First-principles data

Within HSE06, BaCo2NbN3 (P21/c) is found to have a volume per atom of 15.2 Å3/atom.
Cd2PbSiSb4 (I-42m) was studied in PET-OMat-S (machine-learned potential), where its volume per atom equals 34.5 Å3/atom.
An excess electron self-trapped as a small polaron in bismuth scandate (C2/c) was studied in r2SCAN, where its polaron binding energy equals 0.20 eV, its level depth from the CBM (E_CBM − E) equals 1.79 eV and its strain energy of the distorted lattice equals 1.59 eV.
Within HSE06, ordered Mg₀.₂Hg₀.₈Te (I4̄m2) is found to have a theoretical band gap E_g of 0.43 eV.
Within r2SCAN+rVV10 with HSE06 band edges, TiAl(101) on HfO2(101) (tetragonal zirconia structure) is found to have a Schottky barrier Φ_n of 1.83 eV.
UCo2 (Fd-3m) was studied in r2SCAN, where its largest atom-resolved magnetic moment equals 1.37 μB, its μ_0M_s equals 0.23 T, its abs((N_↑ − N_↓)/(N_↑ + N_↓)) at E_F equals 20 % and its energy gain of the FM state over the most stable alternative spin configuration equals 70 meV per magnetic atom.
Na2AuCoO4 (Pm) (+2% biaxial strain in the (100) plane) was studied in r2SCANh, where its theoretical band gap E_g equals 3.18 eV.
Within r2SCAN, NaGaGe2O6 (C2/c) is found to have a bulk-to-shear modulus ratio of 1.87, a longitudinal wave velocity of 5.91 km/s, a transverse acoustic velocity of 3.30 km/s, a v_m of 3.68 km/s, a Debye temperature (Θ_D) of 486 K and a theoretical minimum κ_L of 1.4 W/m·K.
AgCuRuF₆ (P4₂nm) was studied in r2SCAN, where its ⟨q_Bader⟩(Ag) equals 0.86 e, its ⟨q_Bader⟩(Cu) equals 1.17 e, its ⟨q_Bader⟩(Ru) equals 1.99 e and its ⟨q_Bader⟩(F) equals -0.67 e.
Cs₃Pr₂HoSe₆ (C2/m) was studied in r2SCAN+rVV10, where its effective electron mass at 2° to the ab-plane normal equals 0.61 m₀ and its electron effective mass perpendicular to that direction equals 0.45 m₀.
SrPd2In5 (Immm) was studied in r2SCAN, where its perceptual lightness L* equals 86, its CIE a* equals -2, its yellowness (b*) equals 6 and its C* (CIELAB color) equals 7.
Au₄Ag₄Ge (I4/mmm) was studied in MACE-MPA-0 (machine-learned potential) (remark: without LO-TO splitting), where its highest phonon wavenumber at q = 0 (without LO–TO splitting) equals 129 cm-1.
La2Pd5Ge (I4mm) was studied in r2SCAN, where its solar absorptance at zero transmittance equals 46 %, its visible transmittance T_vis at a film thickness of 10 nm equals 26 %, its hyperbolic window width equals 0.00 eV and its ⟨ε_2^inter⟩ (800–2500 nm) equals 38.
NbSb (Cmcm) was studied in r2SCAN, where its imaginary part of the dielectric constant due to interband transitions at 3 eV equals 16 and its imaginary part of the dielectric constant due to interband transitions at 5 eV equals 14.
Within HSE06, Li₅USe₅ (C2/m) is found to have a theoretical band gap E_g of 1.93 eV.
PbSb₂Te₄ (R3̄m) was studied in r2SCAN+rVV10, where its crystallographic density D_x equals 6.860 g cm⁻³, its avg. NN distance r_NN equals 3.085 Å, its lattice parameter a equals 4.361 Å, its c lattice constant equals 42.39 Å and its Sb-site bond length averaged over the 6 nearest neighbours equals 3.095 Å. As measured, it has a = 4.351, c = 41.712 Å (trigonal).
Within MS2, CaTiCu₂ (P4/mmm) is found to have a D(E) averaged from about 0.2 eV below to about 0.2 eV above E_F of 0.818 states/eV per atom, a Fermi-surface average of v_F of 2.808 10⁵ m/s, a spin polarization near the Fermi level of 21.03 % and a largest atomic spin magnetic moment of 0.285 μB.
Within r2SCAN+U, CaNiP₂O₇ (P1̄) (300 K) is found to have a 50% thermal conductivity accumulation frequency of 76 cm-1 and a 90% thermal conductivity accumulation frequency of 275 cm-1.
Within r2SCAN, Y₄Ag₃ (I4/mmm) is found to have a 4d-projected electron count per Y site in the occupied bands of 2.1, an occupied Y 4d band center relative to the Fermi level of -1.35 eV, a 4d-projected electron count per Ag site in the occupied bands of 9.8 and an occupied Ag 4d band center relative to the Fermi level of -5.13 eV.
Co₂PtNi₂Al₅ (P4mm) (P4mm atomic arrangement with 27% mixed pairs) was studied in mBEEF, where its D(E) averaged from about 0.4 eV below to about 0.4 eV above E_F equals 0.450 states/eV per atom.
Within r2SCAN, ordered ScHf₀.₅Zr₀.₅P₂ (P2/m) is found to have a reflectance at 450 nm of 41 %, a reflectance at 550 nm of 35 %, a reflectance at 633 nm of 32 % and a reflectance at 650 nm of 32 %.
Within r2SCAN, Ag3Mn3VSe8 (R-3m) is found to have a K_0 of 62 GPa.
Within HSE06, MnFeNiGa (F4̄3m) (remark: doubtful) is found to have a formation energy per atom of -0.05 eV/atom.
Within HSEsol, Si₇C (Amm2) (applied [100]–[001] shear of +3.38%) (remark: without LO-TO splitting) is found to have a highest phonon wavenumber at q = 0 (without LO–TO splitting) of 661 cm-1.